Calculations on TiN (space group P63/mmc) (started as wurtzite) with MS-PBEl yield a resistivity–mean free path product in the basal plane of 9.717 10⁻¹⁶ Ω m², a ρλ product along [001] of 7.248 10⁻¹⁶ Ω m² and an E − E_rocksalt of 135.7 meV atom⁻¹.

With r2SCAN, we obtain for ZrAl (space group P4/mmm) a resistivity–mean free path product in the basal plane of 8.708 10⁻¹⁶ Ω m² and a ρλ product along [001] of 13.76 10⁻¹⁶ Ω m².

With PBEsol, we obtain for PtHfS2 (space group No. 166) a resistivity–mean free path product in the basal plane of 14.11 10⁻¹⁶ Ω m² and a ρλ product along [001] of 11.54 10⁻¹⁶ Ω m².